HSE06 run on tetragonal molybdenum digermanide, -3.6% uniaxial strain along [100] finished: lowest optical phonon frequency at Γ (imaginary shown as negative) = 201.1 cm-1
PBEsol run on HfTa5Mo6 [Immm], neutral Hf-on-Ta antisite (site 1 of 3), 24-atom cell finished: density of states within about 0.4 eV of the Fermi energy = 0.954 states/eV per atom
r2SCAN+rVV10 run on SnScAuTe3 [P21/m] finished: Vzz(Sc) = 0.65 ×10²¹ V/m², EFG asymmetry (Sc) = 0.06, absolute value of the nuclear quadrupole coupling constant of scandium = 3.46 MHz, highest Sc NQR frequency = 0.740 MHz, Vzz(Sn) = 4.90 ×10²¹ V/m², EFG asymmetry (Sn) = 0.44
r2SCAN+rVV10 run on Ti4La3O12 [Amm2] finished: shear modulus = 94 GPa, modulus of elasticity in tension = 242 GPa
EAM (force field) run on Al2Ti [I41/amd], -2.4% biaxial strain in the (100) plane finished: energy difference ΔE with respect to the unstrained lattice = 11.93 meV/atom, average of the two in-plane principal stresses (tension taken as positive) = -5.044 GPa
r2SCAN run on Cr3NiMg2S8 [R-3m], at 300 K finished: frequency at which the normalised accumulated lattice thermal conductivity for 100 nm crystallites reaches 50% = 76 cm-1, frequency at which the normalised accumulated lattice thermal conductivity for 100 nm crystallites reaches 90% = 212 cm-1
r2SCAN run on Pd5RhLa6 [Immm] finished: nearest-neighbour La–Rh distance = 3.09 angstrom, nearest-neighbour La–Pd distance = 3.11 angstrom
r2SCAN run on BeGeN2 [I-42d] finished: me* in the ab plane = 0.42 m_e, effective mass of electrons along the crystallographic c axis = 0.32 m_e
r2SCAN run on Y3NS3 [P21/c] finished: electron occupation of the 4d subshell per yttrium atom = 1.7, centre of gravity of the occupied Y 4d states with respect to the top of the valence band = -2.72 eV, electron occupation of the 2p subshell per nitrogen atom = 4.1, centre of gravity of the occupied N 2p states with respect to the top of the valence band = -1.23 eV, electron occupation of the 3p subshell per sulfur atom = 4.8, centre of gravity of the occupied S 3p states with respect to the top of the valence band = -1.79 eV
r2SCAN run on La6Ge2RuS14 [P3] finished: Fröhlich polaron coupling constant for holes = 8.04, average LO phonon energy = 28 meV
r2SCAN+rVV10 run on interface between V (110) and LaAlO3 (11−20) (rhombohedral perovskite type) finished: interfacial separation = 1.41 angstrom
HSE06 run on baddeleyite (zirconia), Ru_i defect (remark: further charges may be stable) finished: zero-phonon line for hole capture in charge state +1 = 2.88 eV, structural relaxation energy after a defect of charge +1 captures a hole = 1.57 eV, avg. phonon energy (h⁺ capture at q = +1) = 42 meV, classical nonradiative hole-trapping barrier (defect charge +1 before capture) = 0.27 eV, PL band maximum ħω_max for radiative capture of a VBM hole in charge state +1 = 1.31 eV, emission FWHM at 300 K for hole capture in charge state +1 = 0.74 eV
HSE06 run on VSi2O6 [C2/c] finished: computed band-gap energy = 2.63 eV
r2SCAN+U run on TaScNi2O6 [R3], at 300 K finished: median heat-carrier MFP = 84 nm, thermal-conductivity-weighted median phonon group velocity = 3.3 km/s, median heat-carrier lifetime = 19 ps
r2SCAN run on CuLi2K3F9 [P-3m1] finished: formation enthalpy = -2.56 eV per atom
r2SCAN run on InAg4Ba2Ge3 [P-4m2] finished: unscreened Drude ħω_p = 4.44 eV, lowest of the three principal unscreened plasma energies = 3.62 eV, lowest plasmon excitation energy = 11.26 eV, plasmonic quality factor −ε1/ε2 at 633 nm = 0.69, solar absorptance at zero transmittance = 39 %, daylight transmission at 10 nm thickness = 48 %